| crystal | space group | theory | result |
|---|---|---|---|
| RuSe2 | Pnnm, no. 58 | r2SCAN+rVV10 | cell volume V 109.3 Å³; number of atoms in the cell 6 |
| TaTi2Si3C6 | P3m1, no. 156 | PET-MAD-S 1.6 (machine-learned potential) | cell volume V (Z = 1) 142.2 Å³ |